Calculated properties

Within PBE, Mo (molybdenum) (space group Fm-3m, No. 225) is found to have a conventional cell volume of 63.92 Å³ and a number of atoms in the cell of 4. VTaCSi (space group R3m, No. 160) was studied in PBEsol, where its conventional cell volume (hexagonal axes) equals 151.4 Å³ and its number of atoms in the cell equals 12. CsSCN (cesium thiocyanate) (space group Cm, No. 8) was studied in r2SCAN, where its conventional cell volume (Z = 2) equals 220.6 Å³. Within PBEsol+D3(BJ), LiK2BiI6 (space group R3) is found to have a conventional cell volume (hexagonal axes) of 1121 Å³ and a number of atoms in the cell of 30. Within r2SCAN, ReSbO5 (space group P212121, No. 19) is found to have a conventional cell volume of 492.2 Å³ and a number of formula units Z of 4. Within HSE06, YLuIn2Al4 (space group P4/mmm, No. 123) is found to have a conventional cell volume (8 atoms) of 163.9 Å³. SrAlGa4 (space group P6/mmm, No. 191) was studied in HSE06, where its conventional cell volume (Z = 1) equals 125.3 Å³. SiGe3O8 (space group P3m1) was studied in rigid-ion Morse (force field), where its conventional cell volume equals 237.9 Å³ and its number of atoms in the cell equals 12. TaV2C2 (space group R-3m, No. 166) was studied in PET-OMAD-S (machine-learned potential), where its conventional cell volume (hexagonal axes, Z = 3) equals 162.8 Å³. Within r2SCAN+D4, Li3BiO3 (space group P-3, No. 147) is found to have a conventional cell volume (Z = 2) of 190.8 Å³ and a volume per atom of 13.63 Å³. Ir4SbAs3Se4 (space group R3, No. 146) was studied in PBEsol, where its conventional cell volume (hexagonal axes, 36 atoms) equals 649.3 Å³. Within MS0, SrPdGa (space group P-62m) is found to have a conventional cell volume of 198.9 Å³ and a number of formula units Z of 3. ZnGeN2 (space group R3m) was studied in PBEsol, where its conventional cell volume (hexagonal axes) equals 138.3 Å³ and its number of formula units Z equals 3. InAlGa2O6 (space group R3, No. 146) was studied in PBE, where its conventional cell volume (hexagonal axes) equals 315.3 Å³ and its number of formula units Z equals 3. LuSF (space group P-3m1, No. 164) was studied in r2SCAN, where its conventional cell volume equals 219.8 Å³ and its number of atoms in the cell equals 12. Within PBEsol, ZnTe (zinc telluride) (space group P63/mmc, No. 194) is found to have a conventional cell volume of 91.32 Å³ and a number of atoms in the cell of 4. Within MACE-MPA-0 (machine-learned potential), Ba3CaAg4Sn4 (space group C2, No. 5) is found to have a conventional cell volume of 705.1 Å³ and a number of formula units Z of 2. Within r2SCAN+U, Sc4V2O9 (space group P-3c1, No. 165) is found to have a conventional cell volume of 335.7 Å³, a number of atoms in the cell of 30 and a volume per atom of 11.19 Å³. Within LDA, InGeAsS (space group P3m1, No. 156) is found to have a conventional cell volume of 93.84 Å³, a number of formula units Z of 1 and a volume per atom of 23.46 Å³. Within PET-MAD-S 1.6 (machine-learned potential), Zn3Cd2HgTe6 (space group P3m1, No. 156) is found to have a conventional cell volume (12 atoms) of 381.8 Å³ and a volume per atom of 31.82 Å³. SrMgAgSi2 (space group I-4m2, No. 119) was studied in r2SCAN, where its conventional cell volume (Z = 2) equals 210.6 Å³. AgGaTe2 (space group I-42d) was studied in PET-OMat-S (machine-learned potential), where its conventional cell volume (16 atoms) equals 507.5 Å³ and its volume per atom equals 31.72 Å³. Zn2SnGePAs3 (space group P1, No. 1) was studied in r2SCAN+D3(BJ), where its conventional cell volume equals 182.7 Å³, its number of formula units Z equals 1 and its volume per atom equals 22.84 Å³. CsInF3 (space group R-3, No. 148) was studied in HSE06, where its conventional cell volume (hexagonal axes, 30 atoms) equals 640.8 Å³ and its volume per atom equals 21.36 Å³. Within vdW-DF3-opt2, chalcopyrite cadmium tin phosphide (space group I-42d, No. 122) is found to have a conventional cell volume (16 atoms) of 409.4 Å³. In3Tl3AlAs7 (space group R3m, No. 160) was studied in r2SCAN, where its conventional cell volume (hexagonal axes) equals 1199 Å³ and its number of atoms in the cell equals 42. Ru3Pd2Ge2Si3 (space group Cmmm) was studied in SevenNet-l3i5 (machine-learned potential) (remark: doubtful: it relaxed to a cell whose proportions differ from the given one's by over 8%), where its conventional cell volume (20 atoms) equals 285.3 Å³. Hf3Ta2Se9Te (space group P3m1) was studied in r2SCAN+rVV10, where its conventional cell volume (Z = 1) equals 366.8 Å³. Ca2NiRhO6 (space group P21/c, No. 14) was studied in r2SCAN+U, where its conventional cell volume equals 223.6 Å³, its number of atoms in the cell equals 20 and its volume per atom equals 11.18 Å³. Within r2SCAN, K2NiMnO4 (space group I-4) is found to have a conventional cell volume of 232.6 Å³ and a number of formula units Z of 2. Within PET-OMat-S (machine-learned potential), CoGa2 (space group P4/mmm, No. 123) is found to have a conventional cell volume (Z = 1) of 45.68 Å³. Within LDA, NaCaP (space group F-43m) is found to have a conventional cell volume (Z = 4) of 296.4 Å³ and a volume per atom of 24.70 Å³.